compound; space group; system; functional; remark; surface semilocal ionization energy [eV]; surface χ (semilocal DFT) [eV]
FeSi-type RuSi; P213; (100) surface; DFT (r2SCAN); about 0.7 eV more on a face of like energy; 4.70; 4.41
NaScSnO4; Pmc21; (110) surface; r2SCAN+rVV10; -; 6.24; 2.72
TlInO4H2(10-1) slab; P21/c; -; r2SCAN+rVV10; about 1.0 eV less on a face of like energy; 7.07; 6.02
PtBr2F2; P21/c; (100) surface; r2SCAN+rVV10; -; 8.14; 6.66
KSrBiB2O6(11-2) slab; P21/m; against: Si; r2SCAN+rVV10; -; 4.74; 1.42
BeZnTe2(110) slab; I-42d; -; r2SCAN+rVV10; -; 5.38; 3.17
Er2Ba3O5Br2(001) slab; I4/mmm; atoms: as cut; DFT (r2SCAN); 4f levels left out; 6.12; 1.84